First-principles data

We ran r2SCAN on SnRhRu₂Sc₄ (space group R-3m) and found that its width of the energy range where the principal components of Re ε differ in sign is 0.00 eV and its ⟨ε_2^inter⟩ (800–2500 nm) is 47.
We ran r2SCAN on MgGeTeO₆ (space group P-31c) and found that its B_0 is 138 GPa.